crystal & space group & method & remark & net moment [μB/formula unit] \\
\hline
Sr2GaSbO6 & I4/m & r²SCAN & - & 0.00 \\
FeRh6B3 & Cm & r²SCAN & - & 4.89 \\
TiWCN & P3m1 & PBE & another spin order may be lower & 0.81 \\
TiFeH4 & R-3m & r²SCAN & - & 0.00 \\
Sc2Nb5Ga3Al20 & Amm2 & r²SCAN & - & 0.00 \\
Mg14VGa & Amm2 & PBEsol & other calculations of this phase find no net moment & 3.14 \\
TaRu2 & I4/mmm & r²SCAN & - & 0.00 \\
SbAsTe3 & P-3m1 & optB86b-vdW & - & 0.00 \\
KMgBr3 & R-3 & r2SCAN+rVV10 & - & 0.00 \\
MnFeCoSb & P21/m & r²SCAN & - & 8.31 \\
CaFeF4 & I4/mcm & PBE & other calculations of this phase find no net moment & 4.00 \\
Ca3Mg3FeP4 & P6_3mc & PBE & another spin order may be lower & 2.27 \\